DFT results

Formula, Symmetry, Functional, Remark, Result
TaO2F, Imma, HISS, -, unit cell volume 239.7 Å³; number of atoms in the cell 16
In6MgZr, #123, GGA-PBEsol, -, unit cell volume (Z = 1) 180.1 Å³
Fe3GaNi4, #139, SevenNet-l3i5 (machine-learned potential), -, unit cell volume (Z = 2) 181.6 Å³; volume per atom 11.35 Å³
olivine lithium nickel phosphate, -, RPBE, -, cell volume V 295.1 Å³; number of atoms in the cell 28; volume per atom 10.54 Å³
BeClI, #71, rev-vdW-DF2, -, cell volume 355.6 Å³; number of atoms in the cell 12; volume per atom 29.63 Å³
Au4BiIn, #146, PET-OMat-S (machine-learned potential), -, conventional cell volume (hexagonal axes) 383.7 Å³; number of atoms in the cell 18
Ag2FrLiS2, #12, GGA-PBEsol, -, unit-cell volume (Z = 2) 373.6 Å³; volume per atom 31.14 Å³
Ca4IrCu, C2/c, GGA-PBEsol, -, cell volume 644.9 Å³; number of atoms in the cell 24
TaNbO2I6, Cm, r2SCAN+D3(BJ), -, volume of the unit cell 627.7 Å³; number of atoms in the cell 20
CoPt3Se6, #148, GGA-PBEsol, -, unit cell volume (hexagonal axes) 584.7 Å³; number of formula units Z 3; volume per atom 19.49 Å³
Mg26PdSe27, #225, B3LYP, -, volume of the conventional unit cell 4551 Å³; number of atoms in the cell 216; volume per atom 21.07 Å³
In5Ni, #123, r²SCAN, -, unit cell volume 135.4 Å³; number of formula units Z 1; volume per atom 22.56 Å³
C14H10, P21, optB88-vdW, -, unit-cell volume 438.1 Å³; number of atoms in the cell 48
C2MoSc, #187, r²SCAN, -, unit-cell volume (Z = 2) 91.04 Å³
AuCsHgSe2, #67, r²SCAN, -, unit cell volume 644.3 Å³; number of atoms in the cell 20
barium aluminum tantalate, #225, GGA-PBE, -, cell volume (Z = 4) 518.0 Å³
Ti4AlO2S, P-6m2, MACE-MPA-0 (machine-learned potential), doubtful: it relaxed to a cell whose proportions differ from the given one's by over 8%, unit cell volume 101.3 Å³; number of atoms in the cell 8
HfS2Se2Zr, #12, r2SCAN+D3(BJ), -, conventional cell volume 288.5 Å³; number of formula units Z 2; volume per atom 24.04 Å³
C12H13ClN2O4, #2, r2SCAN+rVV10, -, unit-cell volume (Z = 2) 587.5 Å³
Ti5C4N, R-3m, r²SCAN, -, cell volume V (hexagonal axes) 300.0 Å³; number of formula units Z 3
SrScAs, P4/nmm, PET-OMat-S (machine-learned potential), -, unit cell volume (Z = 2) 177.3 Å³
cubic sodium antimonide, -, GGA-PBEsol, -, cell volume V 413.0 Å³; number of atoms in the cell 16
InSScSe, #160, r²SCAN, -, "unit cell volume (hexagonal axes, Z = 3) 293.7 Å³"
Y2Zr2O2N2I3F, C2/m, r2SCAN+rVV10, -, unit cell volume (Z = 4) 1020 Å³; volume per atom 21.24 Å³
F4Tl2Zn, #12, r²SCAN, -, unit cell volume (Z = 2) 228.1 Å³
Cd3STe4Zn2, #8, HISS, -, unit-cell volume (20 atoms) 600.3 Å³
CrMn2Pt, #123, LDA, doubtful, volume of the conventional unit cell 47.09 Å³; number of atoms in the cell 4
LaScIn, P4/nmm, r²SCAN, -, conventional cell volume 180.9 Å³; number of formula units Z 2; volume per atom 30.14 Å³
Ge2H6KNa, #6, GGA-PBEsol, -, cell volume V 145.1 Å³; number of formula units Z 1; volume per atom 14.51 Å³
CdSnSb2, I-42d, LDA, -, unit-cell volume (Z = 4) 531.0 Å³; volume per atom 33.19 Å³
Ca4LaN3, R-3m, r²SCAN, -, "cell volume V (hexagonal axes, 24 atoms) 551.0 Å³"
Al4Pt2W, #12, PET-OMat-S (machine-learned potential), -, unit cell volume 223.1 Å³; number of atoms in the cell 14